DFT results

| Crystal | Symmetry | System | Theory | Calculated band gap [eV] |
|---|---|---|---|---|
| Cs₂MgF₄ | I4/mmm | - | DFT (r2SCAN) | 7.3 |
| NiAlF₅ | Immm | - | r2SCAN+U | 4.8 |
| ZnPbO3 | R32 | - | hybrid DFT (HSE06) | 1.1 |
| KCrP₂Se₂S₅ | C2 | - | hybrid DFT (HSE06) | 2.8 |
| Ba₃La₄O₉ | R3 | - | DFT (r2SCAN) | 3.3 |
| Au3Si | Pmmn | - | DFT (r2SCAN) | 0.0 |
| PdPtS4 | C2/m | - | hybrid DFT (HSE06) | 1.1 |
| Li₂Nb₂Se₃S | P3m1 | - | hybrid DFT (HSE06) | 1.0 |
| Cs₂BaI₄ | C2/m | - | hybrid DFT (HSE06) | 4.3 |
| HgScInSnS₆ | P2/c | - | hybrid DFT (HSE06) | 2.0 |
| Ba₂NpS₆ | P4₂/nmc | - | hybrid DFT (HSE06) | 2.0 |
| TiMnRhSi | F-43m | - | HISS | 1.6 |
| CaMg₂Bi₂ | P-3m1 | - | hybrid DFT (HSE06) | 1.0 |
| Mg0.756Zn0.244Te | F-43m | random alloy | hybrid DFT (HSE06) | 3.0 |
| CaPtPb₂O₆ | Cmmm | +4.5% uniaxial deformation along [100], cell otherwise fixed | hybrid DFT (HSE06) | 0.0 |